Computed values

[DFT (r2SCAN)] In2SnSe (I-42d): Voigt–Reuss–Hill shear modulus = 17.25 GPa, aggregate Young's modulus Y (VRH) = 45.31 GPa, second-order elastic constant C11 = 53.17 GPa, second-order elastic constant C12 = 34.73 GPa, second-order elastic constant C13 = 32.65 GPa, second-order elastic constant C33 = 58.02 GPa
[DFT (r2SCAN)] niobium diphosphide (C2/m, No. 12): C_abs/V of a small sphere in water (400–700 nm) = 7.2 μm²/μm³, C_abs/V of a small sphere in water (700–1350 nm) = 2.6 μm²/μm³
[DFT (r2SCAN)] Na5GdMo4O16 (sodium gadolinium molybdenum oxide) (I41/a, No. 88): energy above the ground-state hull = 0.0 meV/atom, cohesive energy of the solid = 5.39 eV per atom, crystallographic density D_x = 4.08 g cm⁻³
[r2SCAN with HSE06 band edges] ZnGa3ON3 (P1, No. 1), N(O), crystallographic site 1a located at 0.16, 0.83, 0.45 (remark: further charges may be stable): transition level ε(0/−1) measured from the VBM = 0.34 eV, transition level ε(0/−1) measured down from the CBM = 2.27 eV
[MGGAC] Cd3ZnSe3Te (Cm, No. 8), ε = +1.5% along [100], all other strain components zero: calculated direct gap E_g,dir = 1.577 eV
[DFT (r2SCAN)] La2Ir2Zn3 (C2/m): Fermi-level DOS including spin-orbit effects = 0.48 per eV per atom, E_coh (SOC) = 4.15 eV per atom
[DFT (r2SCAN)] MgNi6In5 (Immm): optical dielectric constant (imaginary part, 633 nm) = 9.1
[r2SCAN+U] Al2Np2O5 (aluminum neptunium oxide) (P4/mmm, No. 123): cell volume per atom = 12 Å3/atom
[DFT (LDA)] intermetallic UCoSn (10-10) surface (P-62m, No. 189), 12.0 Å thick film: work function φ = 3.5 eV
[r2SCAN+rVV10] K2BiScTe4 (P2/m), at 300 K: third- to second-order force ratio F_3/F_2 in percent at classical thermal displacements = 23, percent 4-phonon contribution to τ⁻¹ of heat-carrying phonons = 10, wave-like tunneling share of κ_L in percent = 7
[HSE06+SOC] calcium scandium oxide (Pnma, No. 62), hole transport: thermoelectric power (TEP) at 600 K with doping of 1e+18 per cubic centimetre = 728 μV K⁻¹, thermoelectric power (TEP) at 600 K with doping of 1e+19 per cubic centimetre = 530 μV K⁻¹, thermoelectric power (TEP) at 600 K with doping of 1e+20 per cubic centimetre = 334 μV K⁻¹, thermoelectric power (TEP) at 600 K with doping of 1e+21 per cubic centimetre = 158 μV K⁻¹
[DFT (r2SCAN)] YSc2PtGa3Ge2 (Amm2, No. 38): incompressibility = 99 GPa
[DFT (r2SCAN)] intermetallic Zr4TiZn7 (P-1, No. 2): principal EFG component V_zz at the Ti site = -2.75 ×10²¹ V/m², electric field gradient asymmetry η at the titanium nucleus = 0.91, absolute value of eQV_zz/h at the titanium nucleus = 16.4 MHz, highest Ti NQR frequency = 3.20 MHz
[DFT (r2SCAN)] Tl3InSb2Te2Se4 (C2/m, No. 12) (remark: without LO-TO splitting): highest optical phonon frequency at Γ = 172 cm-1
[DFT (r2SCAN)] intermetallic Co3Ga (P63/mmc, No. 194): crystallographic density D_x = 8.99 g cm⁻³, signed distance to the hull of all other phases (positive above) = 82 meV/atom, cohesive energy of the solid = 4.27 eV per atom, density of states at the Fermi level = 1.18 per eV per atom
[DFT (r2SCAN)] intermetallic Zr5Ga4 (P63/mcm, No. 193): Zr 4d orbital occupancy per atom = 3.1, zirconium 4d band centre (filled states only, Fermi level at zero) = -1.56 eV, Ga 4s orbital occupancy per atom = 1.1, gallium 4s band centre (filled states only, Fermi level at zero) = -6.35 eV, Ga 4p orbital occupancy per atom = 2.3, gallium 4p band centre (filled states only, Fermi level at zero) = -2.06 eV
[DFT (r2SCAN)] Ag4BrClF2 (Pmmn, No. 59): energy above the ground-state hull = 40 meV/atom, cohesive energy of the solid = 2.80 eV per atom, crystallographic density D_x = 5.88 g cm⁻³
[hybrid DFT (HSE06)] Ba2FeCl6 (barium iron chloride) (P21/c, No. 14): calculated bandgap = 4.0 eV
[DFT (r2SCAN)] Ca2Ni4SnSb3 (calcium nickel tin antimonide) (P-4m2, No. 115): C_abs/V of a small sphere in water (400–700 nm) = 23 μm²/μm³, C_abs/V of a small sphere in water (700–1350 nm) = 8.1 μm²/μm³
[DFT (r2SCAN)] Sc5Ti3N8 (scandium titanium nitride) (R-3m, No. 166): mean on-site force constant Φ_ii of Sc = 254 N/m, mean on-site force constant Φ_ii of Ti = 197 N/m, mean on-site force constant Φ_ii of N = 215 N/m
[DFT (r2SCAN)] AgAuS4 (P2/c): energy above the ground-state hull = 14 meV/atom, cohesive energy of the solid = 3.09 eV per atom, crystallographic density D_x = 5.73 g cm⁻³, spin-orbit-corrected formation energy per atom = -0.074 eV per atom
[DFT-PBEsol] Ba2AuAg3Ge4 (barium gold silver germanide) (P-4m2, No. 115): D(E) averaged from about 0.2 eV below to about 0.2 eV above E_F = 0.484 states/eV per atom
[DFT (r2SCAN)] K5Na(S2O6)2Cl2 (P4/mnc, No. 128): principal EFG component V_zz at the Na site = 0.173 ×10²¹ V/m², electric field gradient asymmetry η at the sodium nucleus = 0.00, absolute value of eQV_zz/h at the sodium nucleus = 0.436 MHz, highest Na NQR frequency = 0.218 MHz, principal EFG component V_zz at the S site = -0.37 ×10²¹ V/m², electric field gradient asymmetry η at the sulfur nucleus = 0.11
[r2SCAN+rVV10] CuGaSnSe4 (copper gallium tin selenide) (I-4, No. 82), for T = 600 K: lattice contribution to the thermal conductivity parallel to a = 2.3 W/mK, κ_L,b = 2.3 W/mK, lattice thermal conductivity along the c axis = 2.7 W/mK